Simulation summary

Calculations on BiNi2SrSb (P21/m, no. 11) with r2SCAN meta-GGA yield a states at the Fermi level per eV per atom of its element (Sr 4d) of 0.35, a states at the Fermi level per eV per atom of its element (Ni 3d) of 0.67, a states at the Fermi level per eV per atom of its element (Bi 6s) of 0.055, a states at the Fermi level per eV per atom of its element (Bi 6p) of 0.34, a states at the Fermi level per eV per atom of its element (Sb 5s) of 0.025 and a states at the Fermi level per eV per atom of its element (Sb 5p) of 0.47.
Calculations on BiZrHf2 (P4/mmm, no. 123) with r2SCAN meta-GGA yield a states at the Fermi level per eV per atom of its element (Hf 5d) of 1.03, a states at the Fermi level per eV per atom of its element (Zr 4d) of 1.38, a states at the Fermi level per eV per atom of its element (Bi 6s) of 0.016 and a states at the Fermi level per eV per atom of its element (Bi 6p) of 0.11.